{"compound": "monoclinic KAgB2O4", "space_group": "Cm", "method": "G0W0+BSE", "binding energy of the lowest direct exciton [eV]": 1.592, "energy of the lowest bright exciton [eV]": 5.772, "refractive index at 589 nm with excitons": 1.602}
{"compound": "trigonal K3Ta2BiO9", "space_group": "P-3m1", "method": "MACE-MPA-0 (machine-learned potential)", "shear modulus (Hill average) [GPa]": 94.80, "Young's modulus (Hill average) [GPa]": 232.4, "elastic constant C11 [GPa]": 262.9, "elastic constant C12 [GPa]": 73.77, "elastic constant C13 [GPa]": 89.09, "elastic constant C33 [GPa]": 241.4}
{"compound": "β-Si3N4", "system": "silicon vacancy neighboring silicon-site carbon", "method": "r²SCAN", "remark": "C_Si–v_Si can rearrange into a lower defect; v_Si can rearrange into a lower defect", "binding energy (positive if they attract) (C_Si(0) + v_Si(0) → C_Si–v_Si(0)) [eV]": 2.42}
{"compound": "cubic CaAcHg2", "space_group": "Fm-3m", "method": "r²SCAN+rVV10", "magnetic moment [μB/atom]": 0.00}
{"compound": "orthorhombic Sr8Bi2Sb3", "space_group": "Cmmm", "method": "r²SCAN+rVV10", "electrons per atom (filled shells, Bi 6s)": 1.8, "band centre from the Fermi level (filled shells, Bi 6s) [eV]": -10.97, "electrons per atom (filled shells, Bi 6p)": 4.9, "band centre from the Fermi level (filled shells, Bi 6p) [eV]": -2.44, "electrons per atom (filled shells, Sb 5s)": 1.8, "band centre from the Fermi level (filled shells, Sb 5s) [eV]": -9.24}
{"compound": "trigonal InGa3Te2S2", "space_group": "P3m1", "system": "shear strain of +1.12% between the [1-100] and [11-20] directions", "method": "r²SCAN+D3(BJ)", "computed band gap [eV]": 0.25}
{"compound": "TlMnSnCl5", "space_group": "C2/c", "method": "r²SCAN+U+rVV10", "formation energy [eV/atom]": -1.26}
{"compound": "triclinic C24H30N2O6", "space_group": "P1", "method": "r²SCAN+rVV10", "volume [Å³/atom]": 8.8}
{"compound": "orthorhombic Pd6Ag5S", "space_group": "Immm", "method": "r²SCAN", "nearest neighbours (Pd–S) [Å]": 2.40, "nearest neighbours (Pd–Ag) [Å]": 2.71}
{"compound": "tetragonal Ag5(BF4)F4", "space_group": "I-4", "method": "r²SCAN", "remark": "signs depend on the cell's orientation", "second-harmonic coefficient (d14) [pm/V]": 2.03, "second-harmonic coefficient (d31) [pm/V]": -1.37}
{"compound": "AgNpBr6", "space_group": "C2/m", "method": "r²SCAN+rVV10", "electron mass within layers [m_e]": 6.7, "electron density of states mass [m_e]": 7.3, "effective density of conduction states at 300 K [per cm³]": 5e+20, "distance to the next conduction band of its spin [eV]": 0.91, "distance to the conduction bottom of the other spin [eV]": 1.70, "hole mass [m_e]": 1.7}
{"compound": "rhombohedral Mg4SnGe", "space_group": "R-3m", "system": "holes", "method": "r²SCAN+SOC", "remark": "The undoped crystal's own electrons and holes change the coefficient by 10 μV/K or more up to 10¹⁹ per cm³ at 300 K, up to 10¹⁹ at 600 K and up to 10²⁰ at 900 K, and the second set's often at heavier doping and lower temperature too. Those values, of which some even have their sign reversed, hang on the gap, and on giving electrons and holes the same relaxation time. r2SCAN usually makes a gap too narrow. HSE06 gives these bands a gap of 0.13 eV", "highest power factor over relaxation time (300 K) [×10¹⁰ W/(m K² s)]": 6.6, "highest power factor over relaxation time (600 K) [×10¹⁰ W/(m K² s)]": 23, "highest power factor over relaxation time (900 K) [×10¹⁰ W/(m K² s)]": 47}
{"compound": "tetragonal EuZnSbF", "space_group": "P4/nmm", "method": "r²SCAN", "rms displacement at 298 K (F, c) [Å]": 0.120, "rms displacement at 298 K (F, perpendicular to c) [Å]": 0.114}
{"compound": "tetragonal CoNi5Zn4", "space_group": "P4/mmm", "method": "r²SCAN", "magnetic moment [μB/atom]": 0.29}
{"compound": "TiV2O6", "space_group": "Amm2", "method": "HSEsol", "remark": "the magnetic order is undecided", "largest atomic moment [μB]": 0.78, "magnetisation [T]": 0.00, "lead of parallel spins over the best other order [meV per magnetic atom]": -1}
{"compound": "YCrNbO7", "space_group": "P-1", "system": "no spin", "method": "r²SCAN+rVV10", "volume [Å³/atom]": 12.9}
{"compound": "P63/mmc Hf(0001) on P63/mmc Li3P(0001)", "method": "r²SCAN+rVV10", "shortest distance across [Å]": 2.67, "interface dipole [eV]": 2.83}
{"compound": "orthorhombic Cu2InSbS4", "space_group": "Cmc2_1", "method": "r²SCAN+rVV10", "magnetic moment [μB/atom]": 0.00}
{"compound": "tetragonal AgAlGeTe4", "space_group": "I-4", "system": "electrons", "method": "r²SCAN+SOC", "remark": "The undoped crystal's own electrons and holes change the coefficient by 10 μV/K or more up to 10¹⁸ per cm³ at 600 K and up to 10¹⁹ at 900 K, and the second set's often at heavier doping and lower temperature too. Those values hang on the gap, and on giving electrons and holes the same relaxation time. r2SCAN usually makes a gap too narrow. HSE06 gives these bands a gap of 0.88 eV", "Seebeck coefficient at 300 K (doping 1e+18 per cm³) [μV/K]": -380, "Seebeck coefficient at 300 K (doping 1e+19 per cm³) [μV/K]": -192, "Seebeck coefficient at 300 K (doping 1e+20 per cm³) [μV/K]": -60, "Seebeck coefficient at 300 K (doping 1e+21 per cm³) [μV/K]": -36}
{"compound": "ZnSbP", "space_group": "P3m1", "method": "r²SCAN+rVV10", "formation energy [eV/atom]": 0.11}
{"compound": "Y2Pd5Ga", "space_group": "I4mm", "method": "r²SCAN", "unscreened plasma energy of free electrons [eV]": 3.28, "least unscreened plasma energy over polarisations [eV]": 2.95, "lowest plasmon [eV]": 11.49, "plasmonic quality −ε1/ε2 at 633 nm": 0.10, "sunlight absorbed by an opaque piece [%]": 42, "daylight through a 10 nm film [%]": 23}
{"compound": "orthorhombic Ba2Sn(100)", "space_group": "Pnma", "system": "top layer Ba, then Ba and 2 Sn", "method": "r²SCAN", "surface energy [J/m2]": 0.49}
{"compound": "monoclinic Pt2Ag2Au3", "space_group": "C2/m", "method": "r²SCAN", "bulk modulus [GPa]": 160}
{"compound": "triclinic C14H4Te12", "space_group": "P-1", "system": "under an applied pressure of 3 GPa", "method": "r²SCAN+D3(BJ)", "volume [Å³/atom]": 18.1}
{"compound": "Pt3Ge2(001)/HfS2(0001) interface", "method": "r²SCAN+rVV10 with HSE06 band edges", "remark": "this method failed a lab check: a barrier's change between two metals on one substrate", "electron barrier [eV]": 0.25, "hole barrier [eV]": 1.59}
{"compound": "monoclinic Ba2Fe2Rh2SbAs3", "space_group": "C2", "method": "MACE-MPA-0 (machine-learned potential)", "lowest optical phonon at the zone centre (negative if imaginary) [cm⁻¹]": 47.64}
{"compound": "monoclinic ScV2O6", "space_group": "Cm", "method": "r²SCAN+U", "bulk over shear modulus": 1.44, "longitudinal sound speed [km/s]": 5.19, "transverse sound speed [km/s]": 3.12, "mean sound speed [km/s]": 3.45, "Debye temperature [K]": 433, "minimum lattice thermal conductivity [W/(m K)]": 1.1}
{"compound": "orthorhombic Sr2Pd5Sn3", "space_group": "Ibam", "method": "r²SCAN", "formation energy [eV/atom]": -0.69}
{"compound": "tetragonal BaSrIr2Si2", "space_group": "P4mm", "method": "r²SCAN+rVV10", "colour CIELAB (L*)": 69, "colour CIELAB (a*)": -2, "colour CIELAB (b*)": 12, "colour CIELAB (C*)": 12}
{"compound": "tetragonal Cs2KRbSe2", "space_group": "P-4m2", "method": "GGA-PBEsol", "lowest optical phonon at the zone centre (negative if imaginary) [cm⁻¹]": 39.25, "mean electronic relative permittivity": 3.538, "long-wavelength refractive index (mean over directions)": 1.881, "birefringence (extraordinary less ordinary index)": 0.000}
{"compound": "Bi2Sn4Se7", "space_group": "C2/m", "method": "r²SCAN+rVV10", "states at the Fermi level [per eV per atom]": 0.059}
{"compound": "monoclinic TiZn2Al5", "space_group": "C2/m", "method": "MACE-MPA-0 (machine-learned potential)", "remark": "doubtful", "formation energy [eV/atom]": -0.18}